compound	space group	theory	hydrostatic pressure coefficient of the energy gap [meV/GPa]	theoretical V(dE_g/dV) [eV]	theoretical hydrostatic deformation potential of the lowest direct gap (dE/d ln V) [eV]	bulk modulus under hydrostatic loading [GPa]	experimental value
BiSrSe2F	P4/nmm	r2SCAN+rVV10	-35.3	1.85	1.89	52.5	-
monoclinic VInO4	C2/m	DFT (r2SCAN)	9.1	-1.19	-2.33	132	VInO4 (CrVO4-type, Cmcm): bulk modulus = 69 GPa; VInO4 (phase II): pressure slope of the gap = 13.5 meV/GPa (optical absorption)
K2BaCr2O8	R-3m	DFT (r2SCAN)	-4.4	0.19	0.17	43.2	-
AlSiCN	P3m1	DFT (r2SCAN)	-0.7	0.15	-8.87	217	-